Simulation summary

AgSnH2F8 (space group P-1) / r2SCAN+rVV10 / hole effective mass mh* at 6° from [010]: 19 m₀
orthorhombic RbOCN (space group Ima2) / DFT-r2SCAN / c-axis hole mass mh,c: 2.8 m₀ / effective mass of holes in the b direction: 2.9 m₀ / hole mass along the a-axis: 39 m₀
Mn3Pa2O8 (space group C2/m) / r2SCAN+U / hole eff. mass (25° from [101]): 8.2 m₀ / hole eff. mass (18° from [10−1]): 11 m₀ / effective mass of holes in the b direction: 12 m₀
tetragonal Li2SnF6 (space group P4_2/mnm) / DFT-r2SCAN / in-plane (ab) hole effective mass: 3.5 m₀ / c-axis hole mass mh,c: 4.4 m₀
monoclinic Ba5CaTe6 (space group C2/m) / r2SCAN+rVV10 / effective mass of holes in the b direction: 0.65 m₀ / hole eff. mass (13° from c): 0.67 m₀ / effective mass of holes at 13° to the bc-plane normal: 0.68 m₀
trigonal Rb2NaRhCl6 (space group P-3m1) / r2SCAN+rVV10 / in-plane (ab) hole effective mass: 4.9 m₀ / c-axis hole mass mh,c: 7.0 m₀
plumboselite (Pb3O2(SeO3)) / r2SCAN+rVV10 / effective mass of holes in the b direction: 0.97 m₀ / hole mass along the a-axis: 2.8 m₀ / c-axis hole mass mh,c: 7.2 m₀
rhombohedral Fr3NbTeS3 (space group R3m) / r2SCAN+rVV10 / in-plane (ab) hole effective mass: 18 m₀ / c-axis hole mass mh,c: 10 m₀
orthorhombic RbCuCdSe2 (space group Cmme) / r2SCAN+rVV10 / effective mass of holes in the b direction: 0.83 m₀ / hole mass along the a-axis: 1.6 m₀ / c-axis hole mass mh,c: 2.0 m₀
monoclinic Ba2MoF8 (space group C2/m) / r2SCAN+U / hole eff. mass (2° from c): 6.5 m₀
monoclinic BaCoS2 (space group P2_1/m) / DFT-r2SCAN / effective mass of holes in the b direction: 1.9 m₀ / effective mass of holes at 7° to the bc-plane normal: 2.3 m₀ / hole eff. mass (7° from c): 6.5 m₀
monoclinic Ti3O5 (space group P2/c) / r2SCAN+U / effective mass of holes at 5° to the bc-plane normal: 5.2 m₀ / effective mass of holes in the b direction: 7.2 m₀ / hole eff. mass (5° from c): 26 m₀
monoclinic BaGeRuO5 (space group C2/c) / DFT-r2SCAN / effective mass of holes at 4° to the bc-plane normal: 2.4 m₀ / effective mass of holes in the b direction: 2.9 m₀ / hole eff. mass (4° from c): 15 m₀
triclinic C6H12CuN6O10 (space group P-1) / r2SCAN+rVV10 / hole eff. mass (5° from c): 13 m₀
monoclinic Rb3Mn2PaO8 (space group C2) / r2SCAN+U / effective mass of holes in the b direction: 1.5 m₀ / effective hole mass along a direction 2° from the a axis: 2.6 m₀ / hole effective mass at 2° from the normal to the ab plane: 25 m₀
V4S9Br4 (space group P4/nmm) / r2SCAN+rVV10 / in-plane (ab) hole effective mass: 29 m₀ / c-axis hole mass mh,c: 42 m₀
monoclinic Sc2CrF8 (space group C2/m) / r2SCAN+U / hole eff. mass (24° from [101]): 2.5 m₀ / effective mass of holes in the b direction: 3.1 m₀
K4Tl3ScO8 (space group R-3m) / DFT-r2SCAN / in-plane (ab) hole effective mass: 1.6 m₀ / c-axis hole mass mh,c: 4.1 m₀
Na2YbMoO4(PO4) (space group Ibca) / DFT-r2SCAN / hole mass along the a-axis: 22 m₀ / effective mass of holes in the b direction: 38 m₀
C10H11NTe (space group P-1) / r2SCAN+rVV10 / effective mass of holes at 21° to the bc-plane normal: 3.0 m₀ / hole eff. mass (8° from [011]): 8.8 m₀ / hole eff. mass (22° from [11−1]): 14 m₀
orthorhombic SrYCuTeSe2 (space group Cmcm) / r2SCAN+rVV10 / hole mass along the a-axis: 0.23 m₀ / c-axis hole mass mh,c: 0.97 m₀ / effective mass of holes in the b direction: 8.9 m₀
trigonal Tl3Cd2SnF9 (space group P-3m1) / DFT-r2SCAN / in-plane (ab) hole effective mass: 2.2 m₀ / c-axis hole mass mh,c: 5.9 m₀
Ca3DyAs3 (space group Cc) / r2SCAN+rVV10 / effective mass of holes in the b direction: 0.33 m₀ / effective hole mass along the ab-plane normal: 0.37 m₀ / hole mass along the a-axis: 0.39 m₀
tetragonal Sr2CrO3Br (space group P4/nmm) / r2SCAN+U+rVV10 / in-plane (ab) hole effective mass: 2.5 m₀
monoclinic C3H15Cl3MnNO3P (space group P2_1) / r2SCAN+rVV10 / hole mass along the a-axis: 5.6 m₀
monoclinic Na2SrCeS4 (space group P2/m) / DFT-r2SCAN / hole effective mass at 14° from the normal to the ab plane: 0.85 m₀ / effective mass of holes in the b direction: 3.5 m₀ / effective hole mass along a direction 14° from the a axis: 5.8 m₀
RbTiSe2S (space group P-1) / r2SCAN+rVV10 / hole effective mass at 19° from the normal to the ab plane: 0.45 m₀ / hole effective mass mh* at 13° from [010]: 1.0 m₀ / hole eff. mass (22° from [11−1]): 7.6 m₀
monoclinic V3SeBr7 (space group Cm) / r2SCAN+U+rVV10 / hole eff. mass (15° from c): 2.4 m₀ / effective mass of holes at 15° to the bc-plane normal: 4.1 m₀ / effective mass of holes in the b direction: 28 m₀
monoclinic BiHg4Se2Cl5 (space group P2_1/c) / r2SCAN+rVV10 / effective mass of holes at 9° to the bc-plane normal: 0.69 m₀ / hole eff. mass (9° from c): 2.9 m₀ / effective mass of holes in the b direction: 3.0 m₀
monoclinic La2NpO6 (space group C2/m) / DFT-r2SCAN / effective mass of holes in the b direction: 1.2 m₀ / hole mass along the a-axis: 4.6 m₀
tetragonal Cs2NbCl4F2 (space group I4/mmm) / r2SCAN+rVV10 / in-plane (ab) hole effective mass: 32 m₀ / c-axis hole mass mh,c: 30 m₀
monoclinic Mg3CrBr8 (space group C2/m) / r2SCAN+U+rVV10 / effective mass of holes in the b direction: 47 m₀